r2SCAN predicts that Ca2 Ni1 P2 [C2/m, #12] has a stiffness matrix element C46 of -4.7 GPa.